First-principles data

Within r²SCAN+rVV10, Zr2Y3N4 (P-3m1, No. 164) is found to have an absorption of a small sphere in water (400 to 700 nm) of 38 μm²/μm³ and an absorption of a small sphere in water (700 to 1350 nm) of 6.4 μm²/μm³. inverse spinel magnesium thioindate (Imma, No. 74) (using the r²SCAN-relaxed structure) was studied in PBE0, where its theoretical band gap equals 2.64 eV. Ga6Au3Sr2 (P-62m, No. 189) was studied in DFT-r2SCAN, where its states at Fermi level with spin-orbit coupling equals 0.36 per eV per atom. Within r²SCAN+rVV10, Ta3TeBr4Cl3 (P3m1, No. 156) is found to have an energy above hull of 1 meV/atom, a cohesive energy of 4.58 eV/atom, a density of 6.32 g/cm³ and a formation energy with spin-orbit coupling of -1.171 eV/atom. Br on Se's site in CuAlP2Se6 (R3) (site 9b at 0.01 0.35 0.15) was studied in r²SCAN+rVV10 with HSE06 band edges, where its transition level above valence band (+1/0) equals 1.08 eV, its transition level below conduction band (+1/0) equals 1.18 eV, its transition level above valence band (0/-1) equals 1.14 eV and its transition level below conduction band (0/-1) equals 1.12 eV. Within DFT-r2SCAN, PdHfSb (Pnma, No. 62) is found to have a theoretical band gap with spin-orbit coupling of 0.00 eV. Within DFT-PBEsol, Sc5Ge3 (P6_3/mcm, No. 193) (under biaxial strain of -1.5% in the (0001) plane) is found to have an energy relative to the unstrained cell of 6.950 meV/atom and a mean in-plane stress, positive in tension of -3.925 GPa. Within DFT-r2SCAN, Ta2RuPt (C2/m) is found to have a states at the Fermi level of 0.69 per eV per atom. Rb3B12H12I (R-3m, No. 166) was studied in DFT-r2SCAN, where its electrons per atom (filled shells, Rb 4p) equals 6.0, its band centre from the valence band top (filled shells, Rb 4p) equals -9.46 eV, its electrons per atom (filled shells, B 2p) equals 2.4, its electrons per atom (filled shells, H 1s) equals 1.0, its band centre from the valence band top (filled shells, H 1s) equals -3.13 eV and its electrons per atom (filled shells, I 5p) equals 5.7. orthorhombic lead monoxide (uniaxial ε_[010] = +2%, ε_⊥ = 0) was studied in DD-RSH-CAM, where its onset of strong absorption (10 per μm) equals 3.877 eV, its reflectance at 589 nm equals 17.99 %, its refractive index at 589 nm equals 2.473, its extinction coefficient at 589 nm equals 0.000, its refractive index at 193 nm equals 2.006 and its extinction coefficient at 193 nm equals 1.708. In experiments on unstrained PbO (massicot, Pbcm), the refractive index is 2.51 (at 589 nm). Sn3Mg2O8 (C2/m, No. 12) (temperature: 600 K) was studied in DFT-r2SCAN, where its frequency below which heat is carried in 100 nm grains (50%) equals 81 cm-1 and its frequency below which heat is carried in 100 nm grains (90%) equals 244 cm-1. Mn2KH7 (Cmmm, No. 65) was studied in PBEsol+DMFT, where its largest lasting moment of a d shell in the paramagnet equals 3.408 μB and its largest instantaneous moment of a d shell equals 3.600 μB. Holes in La3Ge3Cl2 (C2/m) was studied in r²SCAN + spin-orbit coupling (remark: The undoped crystal's own electrons and holes change the coefficient by 10 μV/K or more up to 10²¹ per cm³ at 300 K, up to 10²¹ at 600 K and up to 10²¹ at 900 K, and the second set's often at heavier doping and lower temperature too. Those values, of which some even have their sign reversed, hang on the overlap, and on giving electrons and holes the same relaxation time. r2SCAN can close a real gap. HSE06 gives these bands no gap), where its Seebeck coefficient at 300 K (doping 1e+18 per cm³) equals -10 μV/K, its Seebeck coefficient at 300 K (doping 1e+19 per cm³) equals -10 μV/K, its Seebeck coefficient at 300 K (doping 1e+20 per cm³) equals -10 μV/K and its Seebeck coefficient at 300 K (doping 1e+21 per cm³) equals -16 μV/K. Within DFT-HSE06, Mo2V (P-3m1, No. 164) is found to have a theoretical band gap of 0.00 eV. Within r²SCAN+rVV10, KSbCl4 (C2/c, No. 15) is found to have a nearest neighbours (Sb–Cl) of 2.40 Å and a nearest neighbours (K–Cl) of 3.17 Å. Within r²SCAN+U, CuSe2O5 (copper(II) diselenite) (P2_1/c, No. 14) is found to have an electrons per atom (filled shells, Cu 3d) of 9.2, a band centre from the valence band top (filled shells, Cu 3d) of -3.15 eV, an electrons per atom (filled shells, Se 4p) of 2.1, a band centre from the valence band top (filled shells, Se 4p) of -4.94 eV, an electrons per atom (filled shells, O 2p) of 4.9 and a band centre from the valence band top (filled shells, O 2p) of -2.92 eV. In5TlCl6 (C2/m, No. 12) was studied in r²SCAN+rVV10, where its volume equals 30.1 Å³ per atom. Within GW (G0W0@r²SCAN), MnMg4S5 (C2/m, No. 12) is found to have a theoretical band gap of 3.96 eV. Within PET-MAD-S 1.6 (machine-learned potential), NaYSTe (R3m, No. 160) (lattice parameters set to YInSTe values) is found to have a lowest optical phonon at the zone centre (negative if imaginary) of 68.89 cm⁻¹. Within HSE06 + spin-orbit coupling, CuBaSi2P3 (P2_1/m, No. 11) is found to have a undoped conductivity over relaxation time (best conducting, 600 K) of 0.00012 ×10¹⁸ per Ω m s, a undoped conductivity over relaxation time (best conducting, 900 K) of 0.0080 ×10¹⁸ per Ω m s, a undoped conductivity over relaxation time (second, 600 K) of 9.9e-05 ×10¹⁸ per Ω m s, a undoped conductivity over relaxation time (second, 900 K) of 0.0068 ×10¹⁸ per Ω m s, a undoped conductivity over relaxation time (third, 600 K) of 2.6e-05 ×10¹⁸ per Ω m s and a undoped conductivity over relaxation time (third, 900 K) of 0.0020 ×10¹⁸ per Ω m s. CuPt6Mn (Fm-3m, No. 225) was studied in r²SCAN + spin-orbit coupling, where its orbital moments (spins along a, Pt) equals -0.012 μB. Within DFT-r2SCAN, ordered In0.5Ga0.5F2 (Pnma, No. 62) is found to have a formation energy of -2.42 eV per atom. Within r²SCAN+rVV10, cristobalite-like germanium(IV) selenide (I-42d, No. 122) (temperature: 600 K) is found to have a lattice thermal conductivity of 1.7 W/(m K), an isotopically pure lattice thermal conductivity of 1.7 W/(m K), a lattice thermal conductivity in 100 nm grains of 1.4 W/(m K), a lattice thermal diffusivity of 1.1 mm²/s, an isochoric heat capacity of 1.51 MJ/(m³ K) and a heat capacity weighted anharmonic linewidth percent of frequency of 2.2. Within r²SCAN+rVV10, glassy Si0.5Al0.37Ca0.13O1.69 (remark: a learned potential made the glass) is found to have a density of 2.648 g/cm³, a Young's modulus of 82.991 GPa, a mean coordination of the cations of 4.412, a mean bond length of 1.838 Å and a formation energy of -3.110 eV/atom. K3CrH7 (Fmm2) was studied in DFT-r2SCAN, where its electrons per atom (filled shells, K 3p) equals 6.0, its band centre from the valence band top (filled shells, K 3p) equals -13.34 eV, its electrons per atom (filled shells, Cr 3d) equals 5.1, its band centre from the valence band top (filled shells, Cr 3d) equals -0.86 eV, its electrons per atom (filled shells, H 1s) equals 1.3 and its band centre from the valence band top (filled shells, H 1s) equals -1.94 eV. Within PET-MAD-S 1.6 (machine-learned potential), Li3Ca2 (P-3m1, No. 164) (remark: without LO-TO splitting) is found to have a highest zone-center phonon of 396 cm⁻¹. Within SG4, ZnAgSr2 (P4/mmm, No. 123) is found to have a density of states within about 0.2 eV of the Fermi level of 0.866 states/eV per atom. Within r²SCAN+rVV10, amorphous Si45Te55 (remark: a learned potential made the glass) is found to have a mean Born charge (Si) of 1.19 e and a mean Born charge (Te) of -0.97 e. cubic perovskite lead hafnium oxide was studied in DFT-r2SCAN, where its mean Bader basin volume (Pb) equals 20.9 Å³, its mean Bader basin volume (Hf) equals 9.5 Å³ and its mean Bader basin volume (O) equals 13.4 Å³. BVO4 (I4_1/amd, No. 141) was studied in DFT-r2SCAN, where its hole mass (harmonic mean over directions) equals 1.878 m_e, its shear modulus (Hill average) equals 181.1 GPa, its Young's modulus (Hill average) equals 447.4 GPa, its elastic constant C11 equals 534.7 GPa and its elastic constant C12 equals 59.99 GPa. Within r²SCAN+rVV10, the (20-5) surface of Bi3SbTe6 (P21/m) (remark: may be polar) is found to have a surface energy of 0.24 J/m². Mn2SiS4 olivine (temperature: 300 K) was studied in DFT-r2SCAN, where its cubic forces at classical thermal displacements percent of harmonic equals 18, its four phonon percent of heat carrying phonons scattering equals 7 and its tunnelling percent of conductivity equals 12.